N6NpSr2U [C2/m] by r2SCAN -> energy width ΔE of the hyperbolic window 0.16 eV, mean imaginary dielectric constant ε₂ due to interband transitions at wavelengths of 800 to 2500 nm 2.1
AgAu2Sn2 [Immm] by r2SCAN -> energy width ΔE of the hyperbolic window 0.00 eV, mean imaginary dielectric constant ε₂ due to interband transitions at wavelengths of 800 to 2500 nm 47
CrFeGaMn [I-4m2] by r2SCAN -> energy width ΔE of the hyperbolic window 0.00 eV, mean imaginary dielectric constant ε₂ due to interband transitions at wavelengths of 800 to 2500 nm 31
Pd6Sb2As [P-62m] by r2SCAN -> energy width ΔE of the hyperbolic window 0.00 eV, mean imaginary dielectric constant ε₂ due to interband transitions at wavelengths of 800 to 2500 nm 26
Cu3GaY4 [R-3m] by r2SCAN -> energy width ΔE of the hyperbolic window 0.00 eV, mean imaginary dielectric constant ε₂ due to interband transitions at wavelengths of 800 to 2500 nm 27
SrNi6Al12 [R-3m] by r2SCAN -> energy width ΔE of the hyperbolic window 0.00 eV, mean imaginary dielectric constant ε₂ due to interband transitions at wavelengths of 800 to 2500 nm 45
AsAu3Sn4 [Cmmm] by r2SCAN -> energy width ΔE of the hyperbolic window 0.00 eV, mean imaginary dielectric constant ε₂ due to interband transitions at wavelengths of 800 to 2500 nm 87
AsIn2Pt8 [P4/mmm] by r2SCAN -> energy width ΔE of the hyperbolic window 0.00 eV, mean imaginary dielectric constant ε₂ due to interband transitions at wavelengths of 800 to 2500 nm 38